DFT results

compound & symmetry & case & functional & remark & max. stable charge state [e] & lowest stable net charge [e] \\
\hline
Si & - & substitutional platinum dopant next to a substitutional tellurium dopant & HSE & shallow levels aren't counted & 2 & 0 \\
monoclinic HfO2 & P21/c & Sc on Hf's site next to a vacancy of O & HSE & shallow levels aren't counted & 2 & -2 \\